First-principles data

Sr₂ScO₅B in No. 46 / HSEsol / formation enthalpy -3.2 eV/atom
TiZr₄SiSb₂ in No. 140 / r²SCAN / interband contribution to ε2 at 0.5 eV 59 / interband contribution to ε2 at 0.75 eV 47 / interband contribution to ε2 at 1 eV 38 / interband contribution to ε2 at 1.25 eV 28 / interband contribution to ε2 at 1.5 eV 22 / interband contribution to ε2 at 2 eV 14